When a Zn vacancy (VZn) in monoclinic zinc pyroarsenate (#15) (site 8f at 0.18 0.31 0.71, in the growth that favours it most) is calculated with r2SCAN with HSE06 band edges, the defect formation energy at the valence band maximum (q = +1) is 3.36 eV, the defect formation energy at the valence band maximum (q = -1) is 5.46 eV and the defect formation energy at the valence band maximum (q = -2) is 7.48 eV. When antisite Lu on the Y sublattice (LuY) in monoclinic LuY3O6 (#5) (site 4c at 0.22 0.53 0.47, in the growth that favours it most) is calculated with r2SCAN with HSE06 band edges (remark: further charges may be stable), the defect formation energy at the valence band maximum (q = 0) is 0.08 eV. When antisite N on the B sublattice (NB) in orthorhombic La3BO3N2 (#62) (in the growth that favours it most) is calculated with r2SCAN with HSE06 band edges (remark: further charges may be stable), the defect formation energy at the valence band maximum (q = +2) is 1.97 eV, the defect formation energy at the valence band maximum (q = +1) is 3.27 eV and the defect formation energy at the valence band maximum (q = 0) is 4.12 eV. We ran r2SCAN+rVV10 with HSE06 band edges on Pb on Bi's site in bismuthinite (Bi2S3) (Pnma) (site 4c at 0.01 0.25 0.17, in the growth that favours it most) (remark: further charges may be stable) and found that its defect formation energy at the valence band maximum (q = +3) is -0.96 eV, its defect formation energy at the valence band maximum (q = +2) is -0.52 eV, its defect formation energy at the valence band maximum (q = +1) is -0.16 eV, its defect formation energy at the valence band maximum (q = 0) is 1.17 eV and its defect formation energy at the valence band maximum (q = -1) is 1.28 eV. We ran r2SCAN with HSE06 band edges on Tb incorporated on the Sm sublattice (TbSm) in rhombohedral samarium oxyfluoride (#166) (in the growth that favours it most) (remark: further charges may be stable) and found that its defect formation energy at the valence band maximum (q = 0) is 0.02 eV. When Ca on Ga's site in Ca5Ga6O14 (Cmc21) (site 8b at 0.24 0.1 0.27, in the growth that favours it most) is calculated with r2SCAN with HSE06 band edges (remark: further charges may be stable), the defect formation energy at the valence band maximum (q = 0) is 2.57 eV and the defect formation energy at the valence band maximum (q = -1) is 4.13 eV. We ran r2SCAN+rVV10 with HSE06 band edges on Te vacancy in CdZnTe2 (P-4m2) (in the growth that favours it most) and found that its defect formation energy at the valence band maximum (q = +2) is 0.51 eV, its defect formation energy at the valence band maximum (q = +1) is 1.46 eV, its defect formation energy at the valence band maximum (q = 0) is 1.62 eV, its defect formation energy at the valence band maximum (q = -1) is 3.44 eV, its defect formation energy at the valence band maximum (q = -2) is 4.79 eV and its defect formation energy at the valence band maximum (q = -3) is 7.37 eV. We ran r2SCAN+rVV10 with HSE06 band edges on the Tl self-interstitial (Tl_{i}) in monoclinic Rb3Tl2I5 (#12) (in the growth that favours it most) and found that its defect formation energy at the valence band maximum (q = +1) is -0.92 eV, its defect formation energy at the valence band maximum (q = 0) is 1.60 eV and its defect formation energy at the valence band maximum (q = -1) is 4.77 eV. We ran r2SCAN with HSE06 band edges on antisite Ga on the Si sublattice (GaSi) in monoclinic BaGa2Si2O8 (#15) (site 8f at 0.14 0.07 0.9, in the growth that favours it most) and found that its defect formation energy at the valence band maximum (q = 0) is 2.07 eV and its defect formation energy at the valence band maximum (q = -1) is 4.04 eV. When the N self-interstitial (N_{i}) in monoclinic InGa3N4 (#8) (in equilibrium with the phases into which the crystal would decompose) is calculated with r2SCAN with HSE06 band edges, the defect formation energy at the valence band maximum (q = +2) is 1.66 eV, the defect formation energy at the valence band maximum (q = +1) is 1.97 eV, the defect formation energy at the valence band maximum (q = 0) is 3.71 eV and the defect formation energy at the valence band maximum (q = -1) is 5.95 eV. We ran r2SCAN with HSE06 band edges on antisite Sc on the Bi sublattice (ScBi) in monoclinic Sr2BiScO6 (#14) (in the growth that favours it most) and found that its defect formation energy at the valence band maximum (q = 0) is 2.36 eV, its defect formation energy at the valence band maximum (q = -1) is 3.41 eV and its defect formation energy at the valence band maximum (q = -2) is 4.74 eV. We ran r2SCAN with HSE06 band edges on a N vacancy (VN) in monoclinic GaAl3N4 (#6) (site 1a at 0.88 0 0.34, in the growth that favours it most) (remark: further charges may be stable) and found that its defect formation energy at the valence band maximum (q = +3) is -0.97 eV, its defect formation energy at the valence band maximum (q = +2) is -0.31 eV, its defect formation energy at the valence band maximum (q = +1) is 0.51 eV, its defect formation energy at the valence band maximum (q = 0) is 4.41 eV, its defect formation energy at the valence band maximum (q = -1) is 8.88 eV and its defect formation energy at the valence band maximum (q = -2) is 13.98 eV. When Co on Zn's site in Ba2ZnMoO6 (Fm-3m) (in the growth that favours it most) is calculated with r2SCAN with HSE06 band edges (remark: further charges may be stable), the defect formation energy at the valence band maximum (q = +3) is -5.24 eV, the defect formation energy at the valence band maximum (q = +2) is -3.75 eV, the defect formation energy at the valence band maximum (q = +1) is -2.05 eV and the defect formation energy at the valence band maximum (q = -1) is 3.03 eV. We ran r2SCAN+rVV10 with HSE06 band edges on antisite K on the Nd sublattice (KNd) in rhombohedral KNdS2 (#166) (in the growth that favours it most) (remark: further charges may be stable) and found that its defect formation energy at the valence band maximum (q = -1) is 2.85 eV and its defect formation energy at the valence band maximum (q = -2) is 3.82 eV. We ran r2SCAN with HSE06 band edges on Al incorporated on the Mg sublattice (AlMg) in olivine-type Mg2SiS4 (site 4a at 0 0 0, in the growth that favours it most) (remark: further charges may be stable) and found that its defect formation energy at the valence band maximum (q = +1) is -1.70 eV and its defect formation energy at the valence band maximum (q = -1) is 6.17 eV. When F incorporated on the O sublattice (FO) in monoclinic Cu3POSe3 (#8) (in the growth that favours it most) is calculated with r2SCAN with HSE06 band edges, the defect formation energy at the valence band maximum (q = -1) is 1.08 eV.